When amorphous 64SiO₂-23ZnO-13ZrO₂ (mol%) is calculated with r²SCAN+rVV10 (remark: a learned potential made the glass; this method failed its lab check; its conductivities tend to be low), the Allen-Feldman thermal conductivity at 600 K is 0.867 W/m·K.